crystal, space group, functional, remark, result
chalcopyrite CuInTe₂, -, DFT-LDA, -, unit cell volume (Z = 4) 468.9 Å³
Cs₃RbCd₄O₂Se₄, "P1, triclinic", SevenNet-0 (machine-learned potential), -, unit cell volume 432.1 Å³; number of formula units Z 1; volume per atom 30.86 Å³
V₁₀Mn, "C2/m, monoclinic", DFT (PBEsol), -, unit cell volume 277.9 Å³; number of formula units Z 2
Ba₃Rh₆ZnCd₂, "C2/m, monoclinic", r2SCAN meta-GGA, -, unit cell volume 596.9 Å³; number of formula units Z 2
ScInGa2O6, R3, MACE-MPA-0 (machine-learned potential), -, unit cell volume (hexagonal axes) 338.0 Å³; number of formula units Z 3
HfTiMnRh, P4mm, MS-PBEl, -, unit cell volume 59.94 Å³; number of formula units Z 1
LiCuIn₂Te₄, "I4̄2m, tetragonal", DFT-LDA, -, unit cell volume 483.9 Å³; number of formula units Z 2
LiAl2IO6, R3, HSE06 hybrid DFT, -, unit cell volume (hexagonal axes) 301.7 Å³; number of atoms in the cell 30
ScZn₃GaSe₆, "R3m, rhombohedral", r2SCAN meta-GGA, -, "unit cell volume (hexagonal axes, 33 atoms) 781.4 Å³; volume per atom 23.68 Å³"
SnGe, F-43m, GFN1-xTB (tight binding), -, unit cell volume (8 atoms) 226.2 Å³; volume per atom 28.27 Å³
K₂CuGa₃Se₆, "C2/c, monoclinic", r2SCAN meta-GGA, -, unit cell volume (Z = 8) 2529 Å³; volume per atom 26.34 Å³
NaAgCrO4, I-4, HSE06 hybrid DFT, -, unit cell volume 249.4 Å³; number of formula units Z 2
MgSb₂, "I4/mmm, tetragonal", PET-OMat-S (machine-learned potential), doubtful: it relaxed to a cell whose proportions differ from the given one's by over 8%, unit cell volume (Z = 2) 152.3 Å³
NaHgCl₃, "Pm3̄m, cubic", DFT (PBE), -, unit cell volume (5 atoms) 149.6 Å³
Y₂MgS₄, "Cmc2₁, orthorhombic", HSE06 hybrid DFT, -, unit cell volume (28 atoms) 603.1 Å³
Zr₃Pd₄Bi₄, "I4̄2m, tetragonal", DFT-LDA, -, unit cell volume (Z = 2) 516.4 Å³